Q: What does r²SCAN+U give for BiCr2GeO8 in Cmmm?
A: The volume is 10.6 Å³/atom.

Task: estimate the r²SCAN+rVV10 result for P63/mmc PtSn(10-10) on Pmmn Cu3Sn(001).
Answer: work of separation 2.25 J/m², shortest distance across 2.74 Å and contact potential -0.12 eV

Task: estimate the r²SCAN+rVV10 result for HgSe2Zn in Cm.
Answer: electron mass (along b) 0.051 m_e, electron mass (at 10° from [10−1]) 0.055 m_e and electron mass (at 25° from [101]) 0.062 m_e

Q: What does DFT-r2SCAN give for VCr2Ru5 in Fmm2?
A: The energy of formation is -0.01 eV/atom.

Task: estimate the r²SCAN+rVV10 result for Cs2MgS2 in Ibam.
Answer: energy above hull 0.0 meV/atom, cohesive energy 3.45 eV/atom and density 3.58 g/cm³

Q: What does r²SCAN+rVV10 give for CsCuCrTe2Se in P21/m?
A: The plasma frequency is 2.09 eV, the rms Fermi velocity is 4.20 ×10⁵ m/s, the resistivity times mean free path is 51.9 ×10⁻¹⁶ Ω m², the lowest plasma frequency is 0.18 eV, the highest plasma frequency is 3.09 eV and the resistivity times mean free path along best axis is 24.9 ×10⁻¹⁶ Ω m².

Task: estimate the DFT-r2SCAN result for CaPtAl6 in P4/mmm.
Answer: absorption of a small sphere in water (400 to 700 nm) 13 μm²/μm³ and absorption of a small sphere in water (700 to 1350 nm) 6.7 μm²/μm³

Q: What does DFT-HSE06 give for BaCu2MgP2 in P-3m1 ((11-20)-plane biaxial strain: +1%)?
A: The energy relative to the unstrained cell is 1.740 meV/atom and the mean in-plane stress, positive in tension is 1.449 GPa.

Task: estimate the DD-RSH-CAM result for antisite Ti on the Al sublattice in Al2MgO6Ti in R3 (3a position with (x, y, z) = (0, 0, 0.21)).
Answer: transition level above valence band (+1/0) 4.73 eV, transition level above valence band (0/-1) 5.50 eV and transition level below conduction band (0/-1) 1.56 eV

Task: estimate the r²SCAN+rVV10 result for Ba8SSe3Te4 in R-3m (600 K).
Answer: frequency below which heat is carried in 100 nm grains (50%) 43 cm-1 and frequency below which heat is carried in 100 nm grains (90%) 82 cm-1

Q: What does DFT-HSE06 give for LaMgNi2Ga2 in P-3m1 (at 6 GPa)?
A: The lowest optical phonon at the zone centre (negative if imaginary) is 102.5 cm⁻¹.

Task: estimate the DFT-r2SCAN result for Al5Pt3Y2 in Cmc2_1.
Answer: states at Fermi level with spin-orbit coupling 0.42 per eV per atom and cohesive energy with spin-orbit coupling 5.24 eV/atom

Q: What does DFT-r2SCAN give for La2NP in P2/c?
A: The rms displacement along one axis at 298 K (La) is 0.088 Å, the rms displacement along one axis at 298 K (P) is 0.090 Å and the rms displacement along one axis at 298 K (N) is 0.105 Å.

Q: What does DFT-r2SCAN give for RbAu3Ga2 in Pnma?
A: The elastic constant (C11) is 96.1 GPa, the elastic constant (C12) is 56.4 GPa, the elastic constant (C13) is 56.9 GPa, the elastic constant (C22) is 85.7 GPa, the elastic constant (C23) is 50.4 GPa and the elastic constant (C33) is 99.9 GPa.

Task: estimate the GAM result for NbNi2Sn(1 1 0) surface in Fm-3m (10.8 Å thick film) (remark: doubtful: it includes the strain energy of another functional's geometry).
Answer: surface energy 1.78 J/m2

Q: What does DFT-r2SCAN give for Mg2Ag5Sn2 in Amm2?
A: The reflectance (450 nm) is 72 %, the reflectance (550 nm) is 70 %, the reflectance (633 nm) is 71 % and the reflectance (650 nm) is 72 %.